Computed values

CeCr(AsO₄)₂ (#147) was studied in r²SCAN+U, where its energy separation to the next valence band of the same spin equals 0.76 eV and its absolute VBM↑–VBM↓ separation equals 1.58 eV.

Within r²SCAN+U, NiTi3Sb2(PO4)6 (R3) is found to have an energy separation to the next valence band of the same spin of 0.13 eV and an absolute VBM↑–VBM↓ separation of 2.47 eV.

Within r2SCAN, Na2ThNpN4 (P2/m) is found to have an energy separation to the next valence band of the same spin of 0.22 eV.

Within r²SCAN+U+rVV10, Ni(OH)F (#160) is found to have an energy separation to the next valence band of the same spin of 0.00 eV.

Within r²SCAN+U, BaLaMnO₄ (#62) is found to have an energy separation to the next valence band of the same spin of 0.00 eV.

Within r2SCAN, Cm₂SCl₄ (#15) is found to have an energy separation to the next valence band of the same spin of 0.00 eV.

Within r²SCAN+U, CaMo₂O₂(PO₄)₂ (#15) is found to have an energy separation to the next valence band of the same spin of 0.07 eV.

technetium tetraiodide (TcI₄) (#13) was studied in r²SCAN+rVV10, where its energy separation to the next valence band of the same spin equals 0.00 eV.